Simulation summary

formula; symmetry; functional; remark; magnetic moment per atom [μB per atom]
CsSnCl₃; R3m; HSEsol; -; 0.00
Cs₆AgPb₈; R-3; r2SCAN+rVV10; -; 0.00
CsNi₂Te₂; I4/mmm; r2SCAN+rVV10; the magnetic order is undecided; 0.31
Li₂BaPt₂; P4/mmm; DFT (r2SCAN); -; 0.00
NaTbMo₂O₈; I-4; DFT (r2SCAN); 4f moments left out; 0.00
Li3Bi; P3m1; DFT (r2SCAN); -; 0.00
SrNiPd₄Sb₃; Cmcm; DFT (r2SCAN); -; 0.00
TiO2; Pmmn; r2SCAN+rVV10; -; 0.00
3R-Nb₂CS₂; -; vdW-DF3-opt2; -; 0.00
Rb₂Ti₄O₉; C2/m; r2SCAN+rVV10; -; 0.00
joséite-B (Bi₄Te₂S); -; DFT (PBE); -; 0.00
TiTcS2Br2; P-1; r2SCAN+rVV10; -; 0.00